First-principles data

B1 chromium nitride was studied in DFT (LDA) (remark: not the ground state), where its unit cell volume equals 64.76 Å³ and its number of atoms in the cell equals 8.
Within SevenNet-0 (machine-learned potential), SnGeSi6O16 [C2/m] is found to have a cell volume V of 421.7 Å³ and a number of formula units Z of 2.
MgHfSe3 [R-3] was studied in DFT (LDA), where its unit cell volume (hexagonal axes) equals 689.6 Å³ and its number of formula units Z equals 6.
Sr3ZnV12O32 [Cm] was studied in hybrid DFT (HSE06), where its unit-cell volume equals 1322 Å³ and its number of formula units Z equals 2.